| Crystal | Symmetry | System | Functional | Remark | Result |
|---|---|---|---|---|---|
| K2 Mo3 O12 Zn2 | P2₁/c | - | r²SCAN shifted to the HSE06 gap | - | n(0) 1.87; high-frequency dielectric constant 3.49; refractive index n (λ = 589 nm) 1.91; double refraction at long wavelengths 0.023; optical anisotropy Δn (589 nm) 0.026; Abbe value 30 |
| Al4 Ni1 Ru3 | Pmmm | (001) face, NiAl-terminated, with Ru beneath and, on the other side, Ru-terminated, with Al beneath | DFT-r2SCAN | - | mean specific surface energy 2.49 J m-2; mean surface stress (fxx + fyy)/2 (tension positive) 3.0 N/m |
| layered perovskite strontium pyroniobate | Cmc2₁ | - | DFT-r2SCAN | signs depend on the cell's orientation | Pockels coefficient r33 -21.7 pm/V; Pockels coefficient r51 -16.1 pm/V; Pockels coefficient r13 -9.02 pm/V; Pockels coefficient r23 -7.34 pm/V; Pockels coefficient r42 -2.62 pm/V |
| C₁₃H₆O₄S₅ | Cm | - | r²SCAN+rVV10 | - | 2p-projected electron count per C site in the occupied bands 2.6; centroid of the occupied C 2p PDOS (E_VBM = 0) -5.67 eV; 1s-projected electron count per H site in the occupied bands 0.7; centroid of the occupied H 1s PDOS (E_VBM = 0) -7.18 eV; 2p-projected electron count per O site in the occupied bands 4.3; centroid of the occupied O 2p PDOS (E_VBM = 0) -5.26 eV |
| Nb3 Rh1 V2 | Cmmm | - | DFT-r2SCAN | - | Bader partial charge averaged over Nb sites 0.31 e; Bader partial charge averaged over V sites 0.25 e; Bader partial charge averaged over Rh sites -1.44 e |
| Pmmn CuTe(001) on Pmn21 Cu2HgSiSe4(010) | - | - | r²SCAN+rVV10 | this method failed a lab check: work of separation | W_sep 0.31 J m-2 |
| Pd8 Sb2 Te1 | C2/m | - | DFT-r2SCAN | - | interband part of Im ε(ω) at a photon energy of 3 eV 11; interband part of Im ε(ω) at a photon energy of 5 eV 6.4 |
| Ag1 Mn6 O24 P7 | P2₁/m | - | r²SCAN+U | - | Bader partial charge averaged over Ag sites 0.77 e; Bader partial charge averaged over Mn sites 1.62 e; Bader partial charge averaged over P sites 3.88 e; Bader partial charge averaged over O sites -1.57 e |